* CdGexSi1−xAs2 (x = 0.625) in I-42d, tetragonal, random mixed crystal: r2SCAN+rVV10 mixing energy 0.8 meV/atom, interaction parameter 0.013 eV per shared site, density 5.40 g/cm³, volume above Vegard's law 0.0 %
* CdNaPO4 in Pnma, orthorhombic, for T = 600 K: r2SCAN median free path (heat carriers) 8.2 nm, median speed (heat carriers) 2.5 km/s, median lifetime (heat carriers) 3.0 ps